First-principles data

IrMg3O6 in R-3, T/K = 600 by r2SCAN meta-GGA => frequency below which heat is carried (50%) 69 cm-1, frequency below which heat is carried (90%) 211 cm-1
Sc2MnO4 in Fd-3m, T/K = 600 by r²SCAN+U => frequency below which heat is carried (50%) 71 cm-1, frequency below which heat is carried (90%) 219 cm-1